orthorhombic Cu₁₄BaO₈ (F222) by r2SCAN+U => magnetic moment 0.00 μB/formula unit
trigonal PdCo₂F₆ (P3̄1m) by r2SCAN+U => magnetic moment 4.00 μB/formula unit
cubic RhLaBa₂O₆ (Fm3̄m) by DFT (PBEsol) => magnetic moment 2.0 μB/formula unit
trigonal GaRhMg (P3̄m1) by DFT (r2SCAN) => magnetic moment 0.00 μB/formula unit
monoclinic SnMnLi₂S₄ (Pc) by DFT (PBE) => magnetic moment 0.00 μB/formula unit
orthorhombic GeS (Cmc2₁) by r2SCAN+D4 => magnetic moment 0.00 μB/formula unit
orthorhombic Ga₅Ir₆Mn (Immm) by DFT (r2SCAN) (remark: the magnetic order is undecided) => magnetic moment 0.00 μB/formula unit
tetragonal AgFeCaSi₂ (I4̄m2) by OFR2 (remark: not the ground state) => magnetic moment 2.13 μB/formula unit
triclinic Hf₃AgBa₁₆O₂₄ (P1̄) by r2SCAN0 (remark: the magnetic order is undecided) => magnetic moment 1.00 μB/formula unit
NaCl-type NpAs by DFT (LDA) => magnetic moment 3.69 μB/formula unit
rhombohedral Pd₂MgLi₃Ge₂ (R3m) by DFT (r2SCAN) => magnetic moment 0.00 μB/formula unit
AgMgF3 (R-3) by r2SCAN+rVV10 => magnetic moment 0.00 μB/formula unit
tetragonal MnMgKSb₂ (I4̄m2) by DFT (r2SCAN) => magnetic moment 4.0 μB/formula unit
tetragonal Ga₂Co₅Fe (I4/mmm) by DFT (r2SCAN) => magnetic moment 10.92 μB/formula unit
Ba2CuO2(CO3) (P-421m) by DFT (r2SCAN) => magnetic moment 0.00 μB/formula unit
Bi2NiO6 (P-31m) by r2SCAN+U => magnetic moment 0.00 μB/formula unit